Crystal & Symmetry & Method & Result \\
\hline
CV$_6$Zn$_2$ & I4/mmm & DFT-PBEsol & cell volume V (18 atoms) 223.1 Å³ \\
C15 HfMo$_2$ & - & MACE-MPA-0 (a learned potential that was trained on PBE), at its own relaxed structure and not DFT's & unit cell volume 430.1 Å³; number of formula units Z 8; volume per atom 17.92 Å³ \\
Al$_2$NP & P-4m2 & DFT-r2SCAN & unit-cell volume (4 atoms) 59.21 Å³ \\
BiCaCs & P4/nmm & DFT-r2SCAN & conventional cell volume (Z = 2) 273.4 Å³ \\
ZrIrAl5 & P4/mmm & DFT-r2SCAN & unit cell volume 118.9 Å³; number of atoms in the cell 7; volume per atom 16.99 Å³ \\
Cd$_6$SeTe$_5$ & P3m1 & Stillinger-Weber (force field) & volume of the unit cell (Z = 1) 394.5 Å³ \\
CoPtPdCu & F-43m & PET-OMat-S (machine-learned potential) & unit-cell volume (16 atoms) 218.7 Å³ \\
GeN$_8$Si$_5$ & F-43m & PBE+rVV10L & unit cell volume 485.1 Å³; number of formula units Z 4; volume per atom 8.663 Å³ \\